First-principles data

Mg<sub>3</sub>ZnO<sub>4</sub> in No. 166, at 300 K by r²SCAN → frequency at which the normalised accumulated lattice thermal conductivity reaches 50% 143 cm⁻¹, frequency at which the normalised accumulated lattice thermal conductivity reaches 90% 390 cm⁻¹
C<sub>18</sub>H<sub>10</sub>CuN<sub>4</sub>O<sub>4</sub>(01-2) in No. 2, H (out of OH<sub>2</sub>) termination above H, C, OH (out of OH<sub>2</sub>) and NH, from the bulk band edges by HSE → surface ionization energy 7.12 eV